First-principles data

DFT (r2SCAN) run on La3Ga2Sn3 (Cmcm) finished: free-carrier plasma energy without interband screening = 2.74 eV, minimum unscreened ħω_p over polarizations = 2.63 eV, lowest plasmon energy = 12.88 eV, solar absorptivity of the opaque material = 46 %, luminous transmittance of a 10 nm thick film = 21 %, hyperbolic bandwidth = 0.00 eV
DFT (r2SCAN) run on Y₂Au₄ZnAl₃ (No. 115) finished: free-carrier plasma energy without interband screening = 5.15 eV, minimum unscreened ħω_p over polarizations = 3.96 eV, lowest plasmon energy = 11.96 eV, plasmonic figure of merit −ε′/ε″ at 633 nm = 1.1, solar absorptivity of the opaque material = 35 %, luminous transmittance of a 10 nm thick film = 43 %
r2SCAN+rVV10 run on La₃NSe₂ (No. 15) finished: free-carrier plasma energy without interband screening = 3.94 eV, minimum unscreened ħω_p over polarizations = 2.59 eV, lowest plasmon energy = 1.76 eV, optical transparency window width ΔE above the plasmon = 0.07 eV, solar absorptivity of the opaque material = 58 %, luminous transmittance of a 10 nm thick film = 80 %
r2SCAN+U+rVV10 run on Cs₂CrCl₄ (No. 139) finished: free-carrier plasma energy without interband screening = 1.30 eV, minimum unscreened ħω_p over polarizations = 0.10 eV, lowest plasmon energy = 0.68 eV, interband absorption onset energy = 0.69 eV, optical transparency window width ΔE above the plasmon = 0.01 eV, solar absorptivity of the opaque material = 91 %
DFT (r2SCAN) run on Pd₈Si₂Sb (No. 12) finished: free-carrier plasma energy without interband screening = 5.09 eV, minimum unscreened ħω_p over polarizations = 4.30 eV, plasmonic figure of merit −ε′/ε″ at 633 nm = 0.18, solar absorptivity of the opaque material = 39 %, luminous transmittance of a 10 nm thick film = 27 %, hyperbolic bandwidth = 0.00 eV
DFT (r2SCAN) run on HfGa (No. 141) finished: free-carrier plasma energy without interband screening = 3.56 eV, minimum unscreened ħω_p over polarizations = 2.50 eV, lowest plasmon energy = 15.62 eV, plasmonic figure of merit −ε′/ε″ at 633 nm = 0.00, solar absorptivity of the opaque material = 48 %, luminous transmittance of a 10 nm thick film = 35 %
DFT (r2SCAN) run on NbMn₂B₄ (No. 71) finished: free-carrier plasma energy without interband screening = 3.96 eV, minimum unscreened ħω_p over polarizations = 3.74 eV, lowest plasmon energy = 23.84 eV, solar absorptivity of the opaque material = 44 %, luminous transmittance of a 10 nm thick film = 21 %, hyperbolic bandwidth = 0.00 eV
DFT (r2SCAN) run on La₂Pd₂Pt₆P (No. 38) finished: free-carrier plasma energy without interband screening = 3.31 eV, minimum unscreened ħω_p over polarizations = 2.44 eV, lowest plasmon energy = 12.56 eV, plasmonic figure of merit −ε′/ε″ at 633 nm = 0.11, solar absorptivity of the opaque material = 40 %, luminous transmittance of a 10 nm thick film = 21 %
DFT (r2SCAN) run on TiW (No. 129) finished: free-carrier plasma energy without interband screening = 5.21 eV, minimum unscreened ħω_p over polarizations = 4.28 eV, lowest plasmon energy = 14.80 eV, solar absorptivity of the opaque material = 41 %, luminous transmittance of a 10 nm thick film = 19 %, hyperbolic bandwidth = 0.00 eV
DFT (r2SCAN) run on NiAuZn (No. 11) finished: free-carrier plasma energy without interband screening = 5.62 eV, minimum unscreened ħω_p over polarizations = 5.17 eV, plasmonic figure of merit −ε′/ε″ at 633 nm = 0.12, solar absorptivity of the opaque material = 35 %, luminous transmittance of a 10 nm thick film = 22 %, hyperbolic bandwidth = 0.00 eV
DFT (r2SCAN) run on Sr₂Ir₄Ga₃Ge (No. 115) finished: free-carrier plasma energy without interband screening = 3.97 eV, minimum unscreened ħω_p over polarizations = 2.58 eV, lowest plasmon energy = 13.20 eV, plasmonic figure of merit −ε′/ε″ at 633 nm = 0.12, solar absorptivity of the opaque material = 41 %, luminous transmittance of a 10 nm thick film = 22 %
DFT (r2SCAN) run on Ca3GaAl (Cmcm) finished: free-carrier plasma energy without interband screening = 4.52 eV, lowest plasmon energy = 11.10 eV, plasmonic figure of merit −ε′/ε″ at 633 nm = 0.78, solar absorptivity of the opaque material = 35 %, luminous transmittance of a 10 nm thick film = 41 %, hyperbolic bandwidth = 0.00 eV
DFT (r2SCAN) run on Ca₃Sn₄ (No. 71) finished: free-carrier plasma energy without interband screening = 3.53 eV, minimum unscreened ħω_p over polarizations = 3.08 eV, lowest plasmon energy = 12.12 eV, solar absorptivity of the opaque material = 53 %, luminous transmittance of a 10 nm thick film = 27 %, hyperbolic bandwidth = 0.00 eV
DFT (r2SCAN) run on Ca3AuZn8 (R3m) finished: free-carrier plasma energy without interband screening = 4.39 eV, lowest plasmon energy = 11.45 eV, plasmonic figure of merit −ε′/ε″ at 633 nm = 0.70, solar absorptivity of the opaque material = 27 %, luminous transmittance of a 10 nm thick film = 21 %, hyperbolic bandwidth = 0.00 eV
DFT (r2SCAN) run on Au5In2Al (Cm) finished: free-carrier plasma energy without interband screening = 5.63 eV, minimum unscreened ħω_p over polarizations = 5.30 eV, lowest plasmon energy = 10.65 eV, plasmonic figure of merit −ε′/ε″ at 633 nm = 0.88, solar absorptivity of the opaque material = 24 %, luminous transmittance of a 10 nm thick film = 22 %
r2SCAN+rVV10 run on ScHf2Te4 (C2/m) finished: free-carrier plasma energy without interband screening = 2.43 eV, minimum unscreened ħω_p over polarizations = 1.44 eV, lowest plasmon energy = 17.71 eV, solar absorptivity of the opaque material = 63 %, luminous transmittance of a 10 nm thick film = 47 %, hyperbolic bandwidth = 0.00 eV
DFT (r2SCAN) run on Mg₃Ru₂IrSn₃ (No. 189) finished: free-carrier plasma energy without interband screening = 3.74 eV, minimum unscreened ħω_p over polarizations = 3.16 eV, lowest plasmon energy = 16.84 eV, plasmonic figure of merit −ε′/ε″ at 633 nm = 0.04, solar absorptivity of the opaque material = 46 %, luminous transmittance of a 10 nm thick film = 36 %
DFT (r2SCAN) run on Ca2Pt7GaSi3 (I-4m2) finished: free-carrier plasma energy without interband screening = 3.28 eV, minimum unscreened ħω_p over polarizations = 1.66 eV, lowest plasmon energy = 14.92 eV, plasmonic figure of merit −ε′/ε″ at 633 nm = 0.06, solar absorptivity of the opaque material = 42 %, luminous transmittance of a 10 nm thick film = 20 %
DFT (r2SCAN) run on Ba2Pd5Si4 (Fmmm) finished: free-carrier plasma energy without interband screening = 4.05 eV, minimum unscreened ħω_p over polarizations = 3.67 eV, lowest plasmon energy = 11.94 eV, plasmonic figure of merit −ε′/ε″ at 633 nm = 0.30, solar absorptivity of the opaque material = 43 %, luminous transmittance of a 10 nm thick film = 46 %
DFT (r2SCAN) run on Sc₃IrCu (No. 63) finished: free-carrier plasma energy without interband screening = 3.50 eV, minimum unscreened ħω_p over polarizations = 3.02 eV, lowest plasmon energy = 13.10 eV, plasmonic figure of merit −ε′/ε″ at 633 nm = 0.26, solar absorptivity of the opaque material = 45 %, luminous transmittance of a 10 nm thick film = 42 %
DFT (r2SCAN) run on Cr₄InAlC₂ (No. 187) finished: free-carrier plasma energy without interband screening = 2.32 eV, minimum unscreened ħω_p over polarizations = 1.00 eV, lowest plasmon energy = 13.03 eV, solar absorptivity of the opaque material = 47 %, luminous transmittance of a 10 nm thick film = 23 %, hyperbolic bandwidth = 0.00 eV
DFT (r2SCAN) run on CaLaNi₄Ge₄ (No. 123) finished: free-carrier plasma energy without interband screening = 4.54 eV, minimum unscreened ħω_p over polarizations = 4.48 eV, lowest plasmon energy = 15.17 eV, solar absorptivity of the opaque material = 44 %, luminous transmittance of a 10 nm thick film = 38 %, hyperbolic bandwidth = 0.00 eV
DFT (r2SCAN) run on Ta₄RuC₂ (No. 63) finished: free-carrier plasma energy without interband screening = 3.87 eV, minimum unscreened ħω_p over polarizations = 3.17 eV, lowest plasmon energy = 22.40 eV, solar absorptivity of the opaque material = 43 %, luminous transmittance of a 10 nm thick film = 19 %, hyperbolic bandwidth = 0.00 eV
DFT (r2SCAN) run on CaSn5 (Immm) finished: free-carrier plasma energy without interband screening = 6.26 eV, minimum unscreened ħω_p over polarizations = 4.50 eV, lowest plasmon energy = 13.15 eV, plasmonic figure of merit −ε′/ε″ at 633 nm = 1.2, solar absorptivity of the opaque material = 22 %, luminous transmittance of a 10 nm thick film = 19 %
DFT (r2SCAN) run on CaPd₂Ga (No. 166) finished: free-carrier plasma energy without interband screening = 6.81 eV, minimum unscreened ħω_p over polarizations = 4.83 eV, lowest plasmon energy = 10.97 eV, plasmonic figure of merit −ε′/ε″ at 633 nm = 0.61, solar absorptivity of the opaque material = 32 %
DFT (r2SCAN) run on Sm₂Ir₃Ge₅ (No. 72) finished: free-carrier plasma energy without interband screening = 2.55 eV, minimum unscreened ħω_p over polarizations = 2.48 eV, lowest plasmon energy = 17.51 eV, solar absorptivity of the opaque material = 51 %, luminous transmittance of a 10 nm thick film = 31 %, hyperbolic bandwidth = 0.00 eV
DFT (r2SCAN) run on Mg2IrGe (P63/mmc) finished: free-carrier plasma energy without interband screening = 5.08 eV, minimum unscreened ħω_p over polarizations = 1.46 eV, lowest plasmon energy = 17.32 eV, solar absorptivity of the opaque material = 48 %, hyperbolic bandwidth = 0.37 eV
DFT (r2SCAN) run on NiCuSi (No. 11) finished: free-carrier plasma energy without interband screening = 6.02 eV, minimum unscreened ħω_p over polarizations = 5.28 eV, lowest plasmon energy = 18.71 eV, plasmonic figure of merit −ε′/ε″ at 633 nm = 0.59, solar absorptivity of the opaque material = 34 %, luminous transmittance of a 10 nm thick film = 30 %
DFT (r2SCAN) run on La₃Pt₂Al₉ (No. 71) finished: free-carrier plasma energy without interband screening = 3.24 eV, minimum unscreened ħω_p over polarizations = 2.41 eV, lowest plasmon energy = 14.19 eV, solar absorptivity of the opaque material = 43 %, luminous transmittance of a 10 nm thick film = 19 %, hyperbolic bandwidth = 0.00 eV
DFT (r2SCAN) run on SrAgZnAl₂ (No. 44) finished: free-carrier plasma energy without interband screening = 5.64 eV, minimum unscreened ħω_p over polarizations = 5.35 eV, lowest plasmon energy = 11.72 eV, plasmonic figure of merit −ε′/ε″ at 633 nm = 0.48, solar absorptivity of the opaque material = 36 %, luminous transmittance of a 10 nm thick film = 32 %
DFT (r2SCAN) run on SrNi₄Ge₂ (No. 140) finished: free-carrier plasma energy without interband screening = 3.71 eV, minimum unscreened ħω_p over polarizations = 3.23 eV, lowest plasmon energy = 15.00 eV, plasmonic figure of merit −ε′/ε″ at 633 nm = 0.40, solar absorptivity of the opaque material = 44 %, luminous transmittance of a 10 nm thick film = 44 %
DFT (r2SCAN) run on La₃Al (No. 59) finished: free-carrier plasma energy without interband screening = 3.34 eV, minimum unscreened ħω_p over polarizations = 2.90 eV, lowest plasmon energy = 11.19 eV, plasmonic figure of merit −ε′/ε″ at 633 nm = 0.29, solar absorptivity of the opaque material = 34 %, luminous transmittance of a 10 nm thick film = 16 %